DFT results

r2SCAN+rVV10 with HSE06 band edges run on NaMgAs (101)/Pr₂O₂Te (101) heterojunction, coincidence cell 3 (remark: 4f levels left out) finished: hole barrier from NaMgAs into Pr₂O₂Te = 0.272 eV, electron barrier from Pr₂O₂Te into NaMgAs = -0.219 eV
r2SCAN+rVV10 with HSE06 band edges run on PbSe (100)/Cu₂ZnGeTe₄ (001) heterojunction finished: hole barrier from PbSe into Cu₂ZnGeTe₄ = 0.0536 eV, electron barrier from Cu₂ZnGeTe₄ into PbSe = -0.0250 eV
r2SCAN+rVV10 with HSE06 band edges run on tetragonal GeO₂ (110)/InAs (110) heterojunction finished: hole barrier from GeO₂ into InAs = -2.78 eV, electron barrier from InAs into GeO₂ = 0.678 eV
r2SCAN+rVV10 with HSE06 band edges run on SiO₂ (100) (I4̄2d)/cubic CdS (110) heterojunction finished: hole barrier from SiO₂ into CdS = -3.08 eV, electron barrier from CdS into SiO₂ = 2.64 eV
r2SCAN+rVV10 with HSE06 band edges run on monoclinic Ga₂O₃ (100)/ZnSe (110) heterojunction finished: hole barrier from Ga₂O₃ into ZnSe = -2.06 eV, electron barrier from ZnSe into Ga₂O₃ = -0.230 eV
r2SCAN+rVV10 with HSE06 band edges run on SnO₂ (110)/SiC₂N₄ (100) heterojunction, coincidence cell 2 finished: hole barrier from SnO₂ into SiC₂N₄ = -1.70 eV, electron barrier from SiC₂N₄ into SnO₂ = -4.41 eV
r2SCAN+rVV10 with HSE06 band edges run on Ca₂PI (101̄4)/SrTiO₃ (100) heterojunction finished: hole barrier from Ca₂PI into SrTiO₃ = 2.54 eV, electron barrier from SrTiO₃ into Ca₂PI = 1.53 eV
r2SCAN+rVV10 with HSE06 band edges run on Pmc21 AlGaN2(010) [wurtzite (10-10)] on Cmc21 Si2N2O(110) finished: hole barrier from AlGaN₂ into Si₂N₂O = 0.44 eV, electron barrier from Si₂N₂O into AlGaN₂ = -1.82 eV